r²SCAN+rVV10 gives tetragonal Ba2Pd4AgBi3 (No. 115) a bismuth 6s occupation number per atom of 1.7, a band center ε_6s − EF of occupied Bi states of -11.18 eV, a bismuth 6p occupation number per atom of 3.8 and a band center ε_6p − EF of occupied Bi states of -2.82 eV.

r²SCAN+rVV10 predicts that Cs2Rh2NpS6 (C2/m) has a cohesive energy of 4.54 eV atom⁻¹, a volumetric mass density of 5.43 g cm⁻³ and a formation energy with SOC of -1.213 eV atom⁻¹.

DFT-r2SCAN predicts that orthorhombic PtIn3 (No. 62) has a mean atomic volume of 22 Å³/atom.

r²SCAN with HSE06 band edges predicts that an As dopant on a Cr site (As_Cr) in scheelite-type strontium chromate has an E_ZPL (electron capture, initial charge 0) of 2.19 eV, a relaxation energy for electron capture in charge state 0 of 1.03 eV, a mean phonon energy Eph for capture of an electron by the 0 charge state of 50 meV, a lower bound on the Huang–Rhys factor S for electron capture in charge state 0 of 20.6, a classical electron capture barrier for charge state 0 of 0.32 eV and a luminescence band maximum for radiative capture of an electron by the defect with charge 0 of 1.15 eV.

DFT-r2SCAN predicts that orthorhombic ordered Hg0.5Zn0.5S (No. 26) has an index of refraction for a-polarized light of 2.590, a refractive index for light polarized along the b axis of 2.623 and a refractive index nc (E ∥ c) of 2.642.

DFT-PBEsol gives cubic potassium fluorogermanate (No. 225) (remark: doubtful) an orientationally averaged effective hole mass (harmonic average) of 4.534 mₑ.

r²SCAN with HSE06 band edges gives Sc vacancy in double perovskite Ba2ScTaO6 (Fm-3m) a number of unpaired electrons in the +3 charge state of 0.00, a number of unpaired electrons in the +2 charge state of 1, a number of unpaired electrons in the +1 charge state of 0.00 and a number of unpaired electrons in the -3 charge state of 0.00.

r²SCAN0 predicts that Cs24SrPr7O24 (Cm) has a volumetric mass density of 4.87 g cm⁻³ and an energy relative to the most stable decomposition products of 88 meV atom⁻¹.

DFT-HSE06 gives orthorhombic Ag2BiMnS4 (No. 31) a calculated VBM–CBM gap of 0.0 eV.

r²SCAN+rVV10 gives Hf0.58Ta0.3Si0.12O2.15 glass (remark: a learned potential made the glass; this method failed its lab check; its conductivities tend to be low) a κAF(300 K) of 0.702 W/m-K and a thermal diffusivity at 300 K of 0.302 mm²/s.

DFT-HSE06 predicts that orthorhombic scandium(III) oxide (No. 61) has a calculated smallest direct gap of 5.821 eV. Measurements on Sc2O3 (Ia-3) find a band gap of 6.0 eV (approximate).

DFT-HSE06 predicts that a F vacancy (V_F) in rhombohedral ordered Ga0.5Al0.5F3 (No. 148) (remark: further charges may be stable) has a transition level ε(−1/+1) measured from the VBM of 6.58 eV and a transition level ε(−1/+1) measured down from the CBM of 2.34 eV.